First-principles data

Fe8Ir (space group I4/mmm) was studied in DFT (r2SCAN), where its cell volume V equals 219.4 Å³ and its number of formula units Z equals 2.

NiSnTa2O8 (space group C2/m) was studied in DFT (LDA), where its cell volume V equals 309.9 Å³, its number of atoms in the cell equals 24 and its volume per atom equals 12.91 Å³.

Within PET-OMat-S (machine-learned potential), PdCo2PtIn2 (space group P3m1) is found to have a cell volume V (6 atoms) of 94.44 Å³.

Within PET-MAD-S 1.6 (machine-learned potential), Sn3As4 (space group I-43d) is found to have a cell volume V of 781.1 Å³ and a number of formula units Z of 4.

WRh2Pt (space group Amm2) was studied in DFT (r2SCAN), where its cell volume V equals 231.0 Å³, its number of formula units Z equals 4 and its volume per atom equals 14.44 Å³.

Within r2SCAN+D4, BiBr3 (space group P21/c) is found to have a cell volume V of 522.7 Å³ and a number of formula units Z of 4.

CaPdP (space group P63/mmc) was studied in TM, where its cell volume V (Z = 2) equals 117.3 Å³.

MoInO4 (space group P21/c) was studied in DFT (PBEsol) (remark: doubtful), where its cell volume V (Z = 2) equals 143.7 Å³ and its volume per atom equals 11.97 Å³.

Within DFT (r2SCAN), Ba3Y4O9 (space group R-3) is found to have a cell volume V (hexagonal axes, 48 atoms) of 819.4 Å³.

Ba2Rh (space group P-3m1) was studied in r2SCAN+rVV10, where its cell volume V equals 124.6 Å³, its number of atoms in the cell equals 3 and its volume per atom equals 41.54 Å³.

Within DFT (r2SCAN), Ni2In3 (space group P-3m1) is found to have a cell volume V (5 atoms) of 87.95 Å³.

Within DFT (PBEsol), LaSiGeTaO8 (space group I-4m2) is found to have a cell volume V (Z = 2) of 296.3 Å³.

Within r2SCAN+rVV10, Cs4MgCd5Te8 (space group I222) is found to have a cell volume V of 1360 Å³ and a number of formula units Z of 2.

Within DFT (PBE), CrNb3N3 (space group Pm-3m) is found to have a cell volume V of 80.92 Å³ and a number of formula units Z of 1.

Within r2SCAN+D3(BJ), P (space group Pa-3) is found to have a cell volume V of 280.1 Å³ and a number of atoms in the cell of 8.

RbHgBr3 (space group Pm-3m) was studied in optB88-vdW, where its cell volume V (Z = 1) equals 174.1 Å³.